cubic ruthenium diselenide (under 3 GPa) was studied in PBEsol, where its lattice constant a equals 5.884 Å, its density equals 8.444 g/cm³, its mean distance to the nearest neighbour equals 2.446 Å, its shortest distance from Ru to its first shell of neighbours equals 2.446 Å, its longest distance from Ru to its first shell of neighbours equals 2.446 Å and its change in volume equals -1.757 %. As measured, RuSe2 (C2 (pyrite type), Pa-3) at ambient pressure has a = 5.92 Å. As measured, RuSe2 (pyrite, Pa-3) at ambient pressure has a density of 8.25 g/cm³. Within r2SCAN with independent particles and G0W0's gap, at 589 nm, double perovskite MoMgBa2O6 (gap: G0W0, wavelength: 589, thickness: 500) is found to have a refractive index at 589 nm, if that lies below the direct gap of 2.23 and a birefringence at 589 nm, if that lies below the direct gap of 0.000.